DFT results

According to r2SCAN meta-GGA, electron self-trapping in MgAs2 [I4122, tetragonal] (remark: no self-trapped carrier was found) has a trapping energy of 0.00 eV. According to HSE06 + SOC, CdIn2Se4 [I-42m] has a Seebeck coefficient at zero doping and T = 900 K of -601 μV/K. According to r2SCAN and r2SCAN+rVV10, Cu2WSe4 (copper tungsten selenide) [P-42m, tetragonal] has a maximum Pockels coefficient r_max of 1.56 pm/V, a largest product of the cubed refractive index and the Pockels coefficient of 24.8 pm/V and a highest n³r normalized by the relative permittivity in the field direction of 3.41 pm/V. At the r2SCAN meta-GGA level, RuCoYSi2 [I-4m2, tetragonal] shows a 400–700 nm absorption cross section per volume of a sphere in water in the small-particle limit of 18 μm²/μm³ and a 700–1350 nm absorption cross section per volume of a sphere in water in the small-particle limit of 6.9 μm²/μm³. At the DFT (PBEsol) level, Zn2CdS3 [P3m1, trigonal] shows a calculated band-gap energy of 1.4 eV. According to r2SCAN meta-GGA, the tungsten–fluorine complex (W_In–F_O) in InGaZnO4 (IGZO) [P2/m, monoclinic] (ordered arrangement of the alloy atoms) (remark: at or just beyond a band edge in HSE06) has a (+/2+) thermodynamic transition level above the valence band edge of 2.29 eV. According to r2SCAN with HSE06 band edges, a magnesium antisite on the germanium site in MgGeN2 (magnesium germanium nitride) [I-42d, tetragonal] (chemical potential limit: equilibrium with host decomposition phases) (remark: further charges may be stable) has a midgap formation energy of 2.95 eV. At the r2SCAN meta-GGA level, the (001) face of Ba2CdH6P4O16 [P21/c, monoclinic] (top layer O, then O, Ba (out of BaO) and O, from the bulk band edges) shows a CBM depth below vacuum of 1.3 eV. At the optB88-vdW level, Hf3Zr2SSe9 [Cm] (remark: doubtful) shows an effective mass of electrons of 0.50 m_e. At the r2SCAN+rVV10 level, PtPdTe3 [R-3, rhombohedral] shows a mean Bader effective charge QB of Pd of -0.14 e, a mean Bader effective charge QB of Pt of -0.43 e and a mean Bader effective charge QB of Te of 0.19 e. At the r2SCAN meta-GGA level, Ti3WAl [C2/m] (remark: metallic, and in good metals electrons carry most of the heat) shows a B/G of 2.20, a compressional wave velocity of 5.58 km s⁻¹, a transverse sound velocity of 2.96 km s⁻¹, an average sound velocity of 3.31 km s⁻¹, a ΘD of 388 K and a glass limit of κ_lat of 0.99 W/m·K. At the r2SCAN+rVV10 level, DyTbK2Se4 [P2/m, monoclinic] (remark: 4f levels left out) shows an E_hull of 0.0 meV/atom and a ρ of 5.21 g/cm^3. At the HISS level, the (10-10) face of Al5ScN6 [P31m, trigonal] (thickness t = 14.3 Å) shows a VBM depth below vacuum of 7.1 eV. At the vdW-DF3-opt1 level, IrRuSc2 [Fm-3m, cubic] (in the unit cell of Sc2RuCo) shows a mean density of states in a window of roughly ±0.2 eV centred on EF of 0.400 states/eV per atom and a mean Fermi speed of 8.090 10⁵ m/s. According to r2SCAN meta-GGA, amorphous Co70B15Fe10Zr5 (remark: a learned potential made the glass) has a constant-volume specific heat (harmonic approximation, 100 K) of 0.227 J g⁻¹ K⁻¹, a constant-volume specific heat (harmonic approximation, 150 K) of 0.314 J g⁻¹ K⁻¹, a constant-volume specific heat (harmonic approximation, 200 K) of 0.364 J g⁻¹ K⁻¹, a constant-volume specific heat (harmonic approximation, 250 K) of 0.395 J g⁻¹ K⁻¹, a constant-volume specific heat (harmonic approximation, 300 K) of 0.414 J g⁻¹ K⁻¹ and a constant-volume specific heat (harmonic approximation, 400 K) of 0.437 J g⁻¹ K⁻¹. According to r2SCAN meta-GGA, Cu4MgSc3 [R-3m, rhombohedral] (remark: metallic, and in good metals electrons carry most of the heat) has a B/G of 1.91, a compressional wave velocity of 5.44 km s⁻¹, a transverse sound velocity of 3.02 km s⁻¹, an average sound velocity of 3.37 km s⁻¹, a ΘD of 393 K and a glass limit of κ_lat of 0.99 W/m·K. According to r2SCAN meta-GGA, ZrPdAu2 [Pmmn] has a G-modulus of 49.1 GPa, an elastic modulus (E) of 134 GPa, a Poisson coefficient of 0.36, a ρ of 14 g/cm^3, a bulk modulus of 162 GPa and an A^U of 0.81. At the r2SCAN meta-GGA level, Ni2Mg2Y3 [Cmmm, orthorhombic] shows a Vzz(Ni) of 3.55 ×10²¹ V/m² and a Ni-site field-gradient asymmetry parameter of 0.47. At the r2SCAN meta-GGA level, Bi4GaPd15 [P4/mmm, tetragonal] shows a Bi 6s orbital occupancy per atom of 1.7, a Bi 6s-band center vs. EF (occupied states) of -11.53 eV, a Bi 6p orbital occupancy per atom of 2.9 and a Bi 6p-band center vs. EF (occupied states) of -4.78 eV. According to r2SCAN with HSE06 band edges, hydrogen in an interstitial position in InS (indium monosulfide) [Pnnm, orthorhombic] (growth conditions giving the lowest defect formation energy) has a formation energy at the VBM for charge state +1 of 0.12 eV and a formation energy at the VBM for charge state -1 of 3.53 eV. According to r2SCAN meta-GGA, InY2La2 [R-3m, rhombohedral] has a volume per atom of 33 Å³ per atom. At the r2SCAN meta-GGA level, Gd2SCl4 [C2/c, monoclinic] (for T = 300 K) shows a force from third-order IFCs as % of that from second-order IFCs at classical thermal displacements of 18, a Γ_4ph as a percentage of Γ_total for heat-carrying phonons of 16 and a tunnelling contribution as a percentage of thermal conductivity of 20. According to r2SCAN+U, Ti7MnSr7BaO24 [R3m, rhombohedral] (for T = 300 K) has an a-axis lattice thermal conductivity of a single 100 nm grain of 4.8 W/m·K, an intragrain lattice thermal conductivity along b for a grain size of 100 nm of 4.8 W/m·K and a grain-interior phonon thermal conductivity parallel to c at 100 nm grain size of 5.0 W/m·K. At the r2SCAN meta-GGA level, Nb6C3N [R3, rhombohedral] shows a ρλ product along the least favorable axis of 17.6 ×10⁻¹⁶ Ω m².